hybrid DFT (HSE06) predicts that Si₀.₉₅Al₀.₀₅O₁.₃₆N₀.₄₁ glass (remark: a learned potential made the glass) has a calculated gap with tail states of 5.025 eV.